Ti6AlInO2 in Amm2 was studied in r2SCAN meta-GGA, where its unit cell volume equals 286.5 Å³, its number of formula units Z equals 2 and its volume per atom equals 14.33 Å³. Within r2SCAN meta-GGA, YThB8 in Cmmm, orthorhombic is found to have a unit cell volume of 420.8 Å³, a number of atoms in the cell of 40 and a volume per atom of 10.52 Å³. ZnTe was studied in r2SCAN meta-GGA, where its unit cell volume equals 228.4 Å³, its number of formula units Z equals 4 and its volume per atom equals 28.55 Å³. Within HSE06 hybrid DFT, CuGa2Si2As5 in P1, triclinic is found to have a unit cell volume (Z = 2) of 430.4 Å³. Within optB88-vdW, chalcopyrite CuAlTe2 is found to have a unit cell volume (Z = 4) of 460.4 Å³. Within r²SCAN+U+rVV10, K2Mn3Cl8 in R-3m, rhombohedral is found to have a unit cell volume (hexagonal axes, Z = 3) of 1041 Å³. RaRuCl6 in C2/c, monoclinic was studied in r²SCAN+rVV10, where its unit cell volume equals 893.8 Å³ and its number of atoms in the cell equals 32. Within r²SCAN+SOC, Y4GeBiTe2 in P2/m, monoclinic is found to have a unit cell volume (8 atoms) of 233.1 Å³. Nb2SiP in P4mm, tetragonal was studied in r²SCAN+D3(BJ)-ATM, where its unit cell volume (4 atoms) equals 62.35 Å³. Within PET-OMat-S (machine-learned potential), TaTi5C2 in Pm, monoclinic is found to have a unit cell volume (Z = 1) of 117.3 Å³ and a volume per atom of 14.67 Å³. Within HSE06 hybrid DFT, TaNbCuAl3 in R3m, rhombohedral is found to have a unit cell volume (hexagonal axes) of 268.8 Å³, a number of atoms in the cell of 18 and a volume per atom of 14.93 Å³. Ni4B3 in Pnma was studied in HSEsol, where its unit cell volume equals 223.2 Å³ and its number of atoms in the cell equals 28. zinc blende AlP was studied in HSE06+D3, where its unit cell volume (8 atoms) equals 159.2 Å³. CaAlAsO in P63mc, hexagonal was studied in r²SCAN+D3(BJ)-ATM, where its unit cell volume (Z = 2) equals 146.5 Å³. PbZn4S4Te in R3m, rhombohedral was studied in PET-MAD-S 1.6 (machine-learned potential), where its unit cell volume (hexagonal axes) equals 712.1 Å³, its number of atoms in the cell equals 30 and its volume per atom equals 23.74 Å³. Within PET-OMat-S (machine-learned potential), Mn9PtNi2 in P4/mmm, tetragonal (remark: not the ground state) is found to have a unit cell volume of 142.2 Å³ and a number of atoms in the cell of 12.